formula; symmetry; functional; result
rhombohedral SbI3(01-12) with an orthorhombic NiSi(001) overlayer; -; r²SCAN+rVV10; "closest atomic contact across the interface 2.50 Å; interface dipole potential -0.335 eV"
monoclinic InSbSe; Pm, monoclinic; HSE06 + spin-orbit coupling; thermopower of the undoped material at 900 K assuming DOS-proportional scattering -552 uV/K